Calculated properties

Q: What does DFT (LDA) give for Mg2Ca6CN (P4/mmm) (superlattice, 2/2 stacking) (remark: doubtful: it includes the strain energy of another functional's geometry)?
A: The heat of formation is -0.30 eV atom⁻¹.

Q: What does DFT-r2SCAN give for iron thiochromite (C2/m)?
A: The heat of formation is -0.90 eV atom⁻¹.
Experiment gives FeCr2S4 (daubreelite, Fd-3m) a formation enthalpy of -566.8 kJ/mol, or -0.8392 eV/atom (298.15 K).

Task: estimate the r²SCAN+rVV10 result for Mg2NbPd3 (P4/mmm) (remark: doubtful: it includes the strain energy of another functional's geometry).
Answer: heat of formation -0.56 eV atom⁻¹

Task: estimate the r²SCAN+SOC result for RuYNaH6 (F-43m).
Answer: heat of formation -0.60 eV atom⁻¹